{"compound": "Cd₄SnSe₅", "space_group": "I4̄, tetragonal", "system": "constrained to the Cd₄ZnSe₅ lattice", "method": "r²SCAN", "average electron effective mass [m_0]": 0.50}
{"compound": "non-crystalline GeSbSe (atomic ratio Ge:Sb:Se = 44:24:32)", "method": "r2SCAN+rVV10", "remark": "a learned potential made the glass; this method failed its lab check; its conductivities tend to be low", "thermal conductivity at 100 K from Allen-Feldman theory [W m⁻¹ K⁻¹]": 0.174, "thermal conductivity at 150 K from Allen-Feldman theory [W m⁻¹ K⁻¹]": 0.184, "thermal conductivity at 200 K from Allen-Feldman theory [W m⁻¹ K⁻¹]": 0.189, "thermal conductivity at 250 K from Allen-Feldman theory [W m⁻¹ K⁻¹]": 0.191, "thermal conductivity at 400 K from Allen-Feldman theory [W m⁻¹ K⁻¹]": 0.194, "thermal conductivity at 500 K from Allen-Feldman theory [W m⁻¹ K⁻¹]": 0.194}
{"compound": "InB3O6", "space_group": "C2", "method": "r²SCAN", "average electron effective mass [m_0]": 0.62}
{"compound": "Y12Ni5Zn", "space_group": "Immm", "method": "r²SCAN", "shear modulus [GPa]": 24.5, "modulus of elasticity [GPa]": 64.4, "Poisson's coefficient ν": 0.31, "calculated density [g/cc]": 5.40, "bulk modulus B [GPa]": 57.3, "universal anisotropy index A^U": 0.12}